DFT results

Mn2AsF (P4/mmm, tetragonal) | r2SCAN | density: 5.29 g/cm³ | cohesive energy: 3.71 eV/atom | states at Fermi level: 0.08 per eV per atom
NaSnF3 (R-3, rhombohedral) | rev-vdW-DF2 | volume: 19.5 Å³ per atom
BaTm2O4 (Fd-3m) | r²SCAN+rVV10 (remark: 4f moments left out) | net moment: 0.00 μB per atom
TiAg (P4/nmm, tetragonal), fixed TiCd cell | PBE (remark: doubtful) | mean Fermi velocity: 2.423 10⁵ m/s